Computed values

formula	space group	method	result
LiCrCl2F2	P-421m	r2SCAN+U	unit cell volume (Z = 2) 189.0 Å³; volume per atom 15.75 Å³
LuIr2B2	I4/mmm	GGA-PBEsol	unit cell volume (Z = 2) 127.4 Å³
TaNbAgS4	P3m1	r2SCAN+D3(BJ)-ATM	unit cell volume (Z = 1) 131.3 Å³
Al2AsSb	Pmm2	r²SCAN	unit cell volume 312.5 Å³; number of formula units Z 3
Si2GeC	P-4m2	DFT-LDA	unit cell volume 58.13 Å³; number of atoms in the cell 4
C22H14O	P-1	r2SCAN+rVV10	unit cell volume 714.8 Å³; number of formula units Z 2
TiWSi4	F222	r²SCAN	unit cell volume (Z = 4) 327.8 Å³
Ba2AlTaO6	P4/mmm	MACE-MPA-0 (machine-learned potential)	unit cell volume (Z = 1) 133.9 Å³
CoOsP	Pnma	r²SCAN	unit cell volume (Z = 4) 140.8 Å³
Hf2BBi2	R-3m	r²SCAN	unit cell volume (hexagonal axes) 368.7 Å³; number of atoms in the cell 15
Ti3Pb	Pm-3n	GGA-PBEsol	unit cell volume (8 atoms) 142.9 Å³
Ga5Al3N4As4	R3m	GGA-PBEsol	unit cell volume (hexagonal axes) 789.7 Å³; number of formula units Z 3; volume per atom 16.45 Å³
MgPt5Al4	P4/mmm	DFT-LDA	unit cell volume 142.9 Å³; number of formula units Z 1
PoSe3	Im-3m	PET-MAD-S 1.6 (machine-learned potential)	unit cell volume (8 atoms) 207.9 Å³
ZrV2N	P4/nmm	r²SCAN	unit cell volume (Z = 2) 104.2 Å³
CsK2Cl3	P-3m1	N12	unit cell volume (6 atoms) 208.7 Å³
Ti3Pd3Si2As	P-62m	r²SCAN	unit cell volume 136.3 Å³; number of atoms in the cell 9
UPb3	P4/mmm	MACE-MPA-0 (machine-learned potential)	unit cell volume (4 atoms) 112.2 Å³
Ni2MnTe3	P21/m	r²SCAN	unit cell volume (12 atoms) 280.3 Å³
Ag3Bi4S8	C2/m	r²SCAN	unit cell volume 699.6 Å³; number of atoms in the cell 30
HfTaSi2	P4/mmm	MACE-MPA-0 (machine-learned potential)	unit cell volume (Z = 1) 70.92 Å³
In3NPAs	Cm	BEEF-vdW	unit cell volume 285.3 Å³; number of formula units Z 2
Mn3Ni4Al	P4/mmm	r²SCAN	unit cell volume (8 atoms) 97.92 Å³
Hf2GeAs3	P-4m2	r²SCAN	unit cell volume 111.7 Å³; number of atoms in the cell 6